DFT results

Within r2SCAN+SOC, Ca2Tl3Al (Cm) is found to have a unit cell volume of 320.5 Å³ and a number of formula units Z of 2.
RaSr2S3 (P-3m1) was studied in GGA-PBEsol, where its unit-cell volume equals 174.9 Å³ and its number of atoms in the cell equals 6.
Within rVV10, CuC2N3 (Cmcm) is found to have a cell volume (Z = 4) of 322.1 Å³ and a volume per atom of 13.42 Å³.
HfNi3 (I4/mmm) was studied in r²SCAN, where its cell volume (24 atoms) equals 302.6 Å³ and its volume per atom equals 12.61 Å³.
NaInGeSe4 (Pnma) was studied in r2SCAN+rVV10, where its volume of the conventional unit cell equals 754.9 Å³, its number of atoms in the cell equals 28 and its volume per atom equals 26.96 Å³.
Within r²SCAN, Sc2PdCu (Fm-3m) is found to have a unit cell volume (16 atoms) of 279.5 Å³.
Within r2SCAN+rVV10, L12 CrPd3 (Pm-3m) is found to have a unit cell volume of 58.24 Å³ and a number of atoms in the cell of 4.
Pd8InGa2 (Immm) was studied in r²SCAN, where its volume of the unit cell equals 341.7 Å³ and its number of formula units Z equals 2.